r2SCAN with HSE06 band edges run on hexagonal BaZn(BO3)F (P-6, hexagonal), aluminum at the zinc position finished: transition level ε(-/+) measured from the VBM = 4.97 eV, transition level ε(-/+) measured down from the CBM = 0.50 eV